1. ZnMnO3 in R-3: r2SCAN+U bulk over shear modulus 3.03, longitudinal sound speed 6.95 km/s, transverse sound speed 3.32 km/s, mean sound speed 3.74 km/s, Debye temperature 521 K, minimum lattice thermal conductivity 1.7 W/(m K)